Task: estimate the r2SCAN+U result for Cr2VO6 (space group Pbcn).
Answer: ΔHf -2.22 eV atom⁻¹